Simulation summary

According to r²SCAN, Rb$_{4}$RhO$_{4}$ (space group C2/m) has a unit-cell volume of 381.5 Å³ and a number of atoms in the cell of 18.